First-principles data

aluminum phosphide in Pbca, no. 61 / r2SCAN+rVV10 / magnetic moment: 0.00 μB per formula unit
GaRu₃As₂ in P2₁2₁2₁, no. 19 / r2SCAN+rVV10 / net moment per formula unit: 1.00 μB
cesium hexafluoroosmate(V) in R-3m, no. 166 / TM (remark: other calculations of this phase find no net moment) / total magnetic moment per formula unit: 3.00 μB
Bi₂Sr₅O₂ in C2/m, no. 12 / hybrid DFT (HSE06) / magnetic moment: 0.00 μB/formula unit
lithium chlorosulfonate in C2/m, no. 12 / r2SCANh / total magnetization per formula unit: 0.00 Bohr magnetons
Cr3Si-type OsMo₃ / DFT (r2SCAN) / net magnetic moment: 0.00 μB per formula unit
trirutile nickel antimonate / r2SCAN+U / magnetic moment: 0.00 μB/formula unit
InAlMn₆ in Pm-3, no. 200 / DFT (r2SCAN) (remark: another spin order may be lower) / total magnetization per formula unit: 16.50 Bohr magnetons
Co₂Ti₉Mg₂I₅ in P-4m2, no. 115 / DFT (r2SCAN) (remark: the magnetic order is undecided) / total magnetic moment per formula unit: 1.43 μB
Zr₂SiAsTe₂ in P-4m2, no. 115 / DFT (r2SCAN) / magnetic moment: 0.00 μB/formula unit
Mo₄AmCeLi₂O₁₆ in P-4, no. 81 / r2SCAN+U / net moment: 7.00 μB/formula unit
Fe5Ga2Ge in I4/mmm / DFT-PBEsol (remark: other calculations of this phase find no net moment) / total magnetic moment: 2.52 μB/formula unit
zirconium digermanide in Cmcm, no. 63 / hybrid DFT (HSE06) / total magnetic moment: 0.00 μB per formula unit
Ru₅CrSi₄ in P4/mmm, no. 123 / DFT-PBEsol (remark: not the ground state) / total spin moment per formula unit: 1.85 μB
GeW₂S₆ in C2/m, no. 12 / r2SCAN+rVV10 / total magnetic moment: 0.00 μB per formula unit
Sn₂In₂PtRu in R-3m, no. 166 / DFT (r2SCAN) / magnetic moment: 0.00 μB/formula unit
SrBaSi in Pnma, no. 62 / DFT (r2SCAN) / net moment: 0.00 μB/formula unit
Ga₂ZnIr₂Co₂Fe in Imma, no. 74 / hybrid DFT (HSE06) (remark: another spin order may be lower) / net magnetic moment: 5.98 μB per formula unit
Sc6Cu2Ga in Immm / DFT (r2SCAN) / total spin moment: 0.38 μB per formula unit
Bi₄Ti₆KSb₄ in P6/mmm, no. 191 / r2SCAN+rVV10 / total magnetic moment per formula unit: 0.00 μB
Na4In2F in Cmmm / DFT (r2SCAN) / magnetic moment per formula unit: 0.00 μB
ZrZnBi₂O₆ in R3, no. 146 / r2SCAN+rVV10 / magnetic moment: 0.00 μB per formula unit
Mo₃CuCsO₁₀ in Pna2₁, no. 33 / r2SCAN+U / total magnetization per formula unit: 0.00 Bohr magnetons
Nb₂Ta₄Ti₅ in P-1, no. 2 / DFT (r2SCAN) / magnetic moment: 0.61 μB per formula unit
CdPd₂Y₅ in I4/mcm, no. 140 / DFT (r2SCAN) / total spin moment per formula unit: 0.68 μB
MoIr3 in Pm-3m / DFT (r2SCAN) / total magnetization per formula unit: 0.39 Bohr magnetons
Eu3Sb4S9 in Pnma / B3LYP (remark: it relaxed far from the starting structure) / magnetic moment: 21.00 μB per formula unit
BaPdAg in P63/mmc / DFT (r2SCAN) / total magnetic moment: 0.00 μB per formula unit
manganese(II) oxide in Pmn2₁, no. 31 / DFT (r2SCAN) / total magnetic moment per formula unit: 0.00 μB
W3VS4Se4 in P-6m2 / r2SCAN+rVV10 (remark: another spin order may be lower) / total spin moment: 0.88 μB/formula unit
CuBa₂Se₃ in P4/mmm, no. 123 / DFT (r2SCAN) / total spin moment: 0.00 μB per formula unit
NiSi₉ in R-3m, no. 166 / DFT (r2SCAN) / magnetic moment: 0.00 μB per formula unit